{"compound": "Ba2CoCuN", "space_group": "No. 123", "method": "r²SCAN", "unit cell volume [Å³]": 114.2, "number of formula units Z": 1}
{"compound": "wurtzite cadmium monosulfide", "space_group": "No. 186", "method": "DFT-LDA", "conventional cell volume [Å³]": 97.72, "number of atoms in the cell": 4}